r²SCAN+rVV10 predicts that Cu$_2$MgGeTe$_4$ (I-42m, tetragonal) (at 300 K) has a phonon thermal conductivity in the a direction inside one 100 nm grain of 3.3 W m⁻¹ K⁻¹, a κ$_L$ along b in a single 100 nm grain of 3.3 W m⁻¹ K⁻¹ and an intragranular κ$_{lat}$ along the c axis (grain size 100 nm) of 2.4 W m⁻¹ K⁻¹.
r²SCAN gives black dioptase (copper metasilicate) (at 300 K) a phonon thermal conductivity in the a direction inside one 100 nm grain of 4.1 W m⁻¹ K⁻¹, a κ$_L$ along b in a single 100 nm grain of 4.1 W m⁻¹ K⁻¹ and an intragranular κ$_{lat}$ along the c axis (grain size 100 nm) of 4.6 W m⁻¹ K⁻¹.
r²SCAN+rVV10 predicts that SnGe$_2$As$_3$ (C2/m, monoclinic) (at 600 K) has a phonon thermal conductivity in the a direction inside one 100 nm grain of 1.1 W m⁻¹ K⁻¹, a κ$_L$ along b in a single 100 nm grain of 6.4 W m⁻¹ K⁻¹ and an intragranular κ$_{lat}$ along the c axis (grain size 100 nm) of 1.5 W m⁻¹ K⁻¹.
r²SCAN+rVV10 predicts that the Sr-Mg-Bi compound Sr$_2$MgBi$_2$ (Cmc2$_1$, orthorhombic) (at 300 K) has a phonon thermal conductivity in the a direction inside one 100 nm grain of 1.4 W m⁻¹ K⁻¹, a κ$_L$ along b in a single 100 nm grain of 0.78 W m⁻¹ K⁻¹ and an intragranular κ$_{lat}$ along the c axis (grain size 100 nm) of 1.1 W m⁻¹ K⁻¹.
r²SCAN gives the zinc palladium platinum oxide ZnPd$_2$PtO$_6$ (Cmmm, orthorhombic) (at 600 K) a phonon thermal conductivity in the a direction inside one 100 nm grain of 4.8 W m⁻¹ K⁻¹, a κ$_L$ along b in a single 100 nm grain of 4.6 W m⁻¹ K⁻¹ and an intragranular κ$_{lat}$ along the c axis (grain size 100 nm) of 6.5 W m⁻¹ K⁻¹.
r²SCAN predicts that C14 TaCo$_2$ (P6$_3$/mmc, hexagonal) (at 300 K) (remark: metallic, and in good metals electrons carry most of the heat; the lattice part leaves out scattering by electrons, so may be too high) has a phonon thermal conductivity in the a direction inside one 100 nm grain of 5.4 W m⁻¹ K⁻¹, a κ$_L$ along b in a single 100 nm grain of 5.4 W m⁻¹ K⁻¹ and an intragranular κ$_{lat}$ along the c axis (grain size 100 nm) of 5.9 W m⁻¹ K⁻¹.
r²SCAN predicts that LSO (Lu$_2$SiO$_5$) (P2$_1$/c, monoclinic) (at 300 K) has a phonon thermal conductivity in the a direction inside one 100 nm grain of 2.0 W m⁻¹ K⁻¹, a κ$_L$ along b in a single 100 nm grain of 3.1 W m⁻¹ K⁻¹ and an intragranular κ$_{lat}$ along the c axis (grain size 100 nm) of 2.8 W m⁻¹ K⁻¹.
r²SCAN gives the gadolinium indium oxide Gd$_3$InO$_6$ (Cmc2$_1$, orthorhombic) (at 300 K) a phonon thermal conductivity in the a direction inside one 100 nm grain of 2.4 W m⁻¹ K⁻¹, a κ$_L$ along b in a single 100 nm grain of 2.4 W m⁻¹ K⁻¹ and an intragranular κ$_{lat}$ along the c axis (grain size 100 nm) of 3.3 W m⁻¹ K⁻¹.
r²SCAN gives stannite copper magnesium tin selenide (at 300 K) a phonon thermal conductivity in the a direction inside one 100 nm grain of 2.2 W m⁻¹ K⁻¹, a κ$_L$ along b in a single 100 nm grain of 2.2 W m⁻¹ K⁻¹ and an intragranular κ$_{lat}$ along the c axis (grain size 100 nm) of 1.6 W m⁻¹ K⁻¹.
r²SCAN+rVV10 predicts that 4H-tin disulfide (P6$_3$mc, hexagonal) (at 300 K) has a phonon thermal conductivity in the a direction inside one 100 nm grain of 9.4 W m⁻¹ K⁻¹, a κ$_L$ along b in a single 100 nm grain of 9.4 W m⁻¹ K⁻¹ and an intragranular κ$_{lat}$ along the c axis (grain size 100 nm) of 0.87 W m⁻¹ K⁻¹.
r²SCAN gives Cu$_2$CdGeSe$_3$S (Cm, monoclinic) (at 300 K) a phonon thermal conductivity in the a direction inside one 100 nm grain of 1.9 W m⁻¹ K⁻¹, a κ$_L$ along b in a single 100 nm grain of 1.8 W m⁻¹ K⁻¹ and an intragranular κ$_{lat}$ along the c axis (grain size 100 nm) of 1.7 W m⁻¹ K⁻¹.
r²SCAN gives Na$_2$Cu$_2$Si$_4$O$_{11}$ (P-1, triclinic) (at 600 K) a phonon thermal conductivity in the a direction inside one 100 nm grain of 2.2 W m⁻¹ K⁻¹, a κ$_L$ along b in a single 100 nm grain of 1.7 W m⁻¹ K⁻¹ and an intragranular κ$_{lat}$ along the c axis (grain size 100 nm) of 1.1 W m⁻¹ K⁻¹.